DFT results

Within DFT-HSE06, Ag2HgGeSe2Te2 (Fmm2) is found to have a volume of the unit cell (32 atoms) of 946.6 Å³.

Zr₄N₄BrClI₂ (Fmm2, #42) was studied in PET-OMat-S+D3(BJ) (machine-learned potential), where its volume of the conventional unit cell (48 atoms) equals 1064 Å³.

Within r2SCAN+rVV10, CaF₂ (calcium difluoride) (Fm3̄m, #225) is found to have a unit cell volume (12 atoms) of 159.0 Å³.

Within vdW-DF3-opt1, AsSI (arsenic sulfoiodide) (P2₁/m, #11) is found to have a volume of the unit cell of 171.3 Å³ and a number of atoms in the cell of 6.

CoGa₂TiO₆ (cobalt gallium titanium oxide) (C2/c, #15) was studied in r2SCAN+U, where its unit cell volume (40 atoms) equals 438.8 Å³.

Sr2Mg2SiGe (Pmc21) was studied in DFT (LDA), where its unit-cell volume equals 288.7 Å³ and its number of formula units Z equals 2.

Within rSCAN, BaCu₂As₂ (barium copper arsenide) (P4/mmm, #123) is found to have a unit cell volume (5 atoms) of 105.6 Å³.

TaSi (tantalum silicide) (P6₃/mmc, #194) was studied in PET-OMat-S (machine-learned potential), where its volume of the conventional unit cell (4 atoms) equals 83.88 Å³ and its volume per atom equals 20.97 Å³.

YNaP₂S₆ (P1̄, #2) was studied in DFT-r2SCAN, where its cell volume (20 atoms) equals 454.4 Å³.

Within DFT-PBEsol, SrFe2O6 (P-31m) (remark: not the ground state) is found to have a cell volume V of 110.5 Å³, a number of atoms in the cell of 9 and a volume per atom of 12.28 Å³.

Within DFT-r2SCAN, ZrAgSn₂ intermetallic (P4/nmm, #129) is found to have a volume of the unit cell (8 atoms) of 172.6 Å³.

Within rigid-ion Morse (force field), LiCrO₂ (lithium chromite) (C2/m, #12) is found to have a cell volume of 70.35 Å³ and a number of formula units Z of 2.

Within DFT-PBEsol, AuCu2SbS4 (Fmm2) is found to have a conventional cell volume (32 atoms) of 650.2 Å³.

Within DFT-r2SCAN, Sr4PbTeSe4 (I4/m) is found to have a volume of the conventional unit cell of 638.5 Å³ and a number of formula units Z of 2.

Within PET-OMAD-S (machine-learned potential), SnSi₂ (tin silicide) (I4̄m2, #119) is found to have a volume of the unit cell (Z = 4) of 292.5 Å³.

VCrB₂ (vanadium chromium boride) (Amm2, #38) was studied in DFT-r2SCAN, where its unit cell volume equals 68.60 Å³, its number of atoms in the cell equals 8 and its volume per atom equals 8.575 Å³.

Within DFT-PBE, K₂NiF₆ (dipotassium hexafluoronickelate) (Fm3̄m, #225) is found to have a unit-cell volume of 564.5 Å³ and a number of formula units Z of 4.

GaAlN₂ (gallium aluminum nitride) (R3̄m, #166) was studied in DFT (LDA), where its unit-cell volume (hexagonal axes) equals 104.0 Å³, its number of formula units Z equals 3 and its volume per atom equals 8.670 Å³.

Ti₃FeRh₂ intermetallic (P4/mmm, #123) was studied in DFT-PBEsol, where its cell volume V equals 82.57 Å³ and its number of formula units Z equals 1.

Ba₂SrMg₂Sb₄ (barium strontium magnesium antimonide) (C2/m, #12) was studied in DFT-PBEsol, where its volume of the unit cell equals 590.5 Å³ and its number of atoms in the cell equals 18.

Within DFT-PBEsol, InAuSb2 (P3m1) is found to have a conventional cell volume (4 atoms) of 124.0 Å³.

AgNO2 (Imm2) was studied in PET-OMAD-S+D3(BJ) (machine-learned potential), where its unit cell volume equals 100.2 Å³, its number of atoms in the cell equals 8 and its volume per atom equals 12.52 Å³.

NbSn2Se3S3 (R3) was studied in rev-vdW-DF2, where its volume of the conventional unit cell (hexagonal axes) equals 660.3 Å³, its number of atoms in the cell equals 27 and its volume per atom equals 24.45 Å³.

HfTeHBr (R3m, #160) was studied in PET-OMat-S+D3(BJ) (machine-learned potential), where its cell volume (hexagonal axes) equals 240.3 Å³, its number of formula units Z equals 3 and its volume per atom equals 20.03 Å³.

Within PBE+D3(BJ), PdPtTe₂S₂ (Pm, #6) is found to have a cell volume (Z = 1) of 119.5 Å³.

Within DFT-PBEsol, GaCu₂BS₄ (I4̄, #82) is found to have a cell volume (Z = 2) of 255.2 Å³ and a volume per atom of 15.95 Å³.

AuCuSn₂ intermetallic (P3̄m1, #164) was studied in DFT (LDA), where its unit cell volume (4 atoms) equals 78.94 Å³ and its volume per atom equals 19.73 Å³.

Within DFT-PBEsol, CdCN₂ (cadmium carbodiimide) (R3̄m, #166) is found to have a cell volume (hexagonal axes) of 157.3 Å³ and a number of formula units Z of 3.

ScIrSi₂ (scandium iridium silicide) (Pnma, #62) was studied in DFT-r2SCAN, where its unit cell volume equals 243.5 Å³ and its number of atoms in the cell equals 16.

Within DFT-r2SCAN, Pd72PtSi23 (P1) is found to have a cell volume V (96 atoms) of 1400 Å³.

Within PBE+U, SnBiVO₅ (tin bismuth vanadium oxide) (P1̄, #2) is found to have a cell volume of 265.1 Å³ and a number of atoms in the cell of 16.

Within DFT-r2SCAN, Sn₂Zn₂Sb₃P (P1, #1) is found to have a cell volume V of 232.4 Å³ and a number of formula units Z of 1.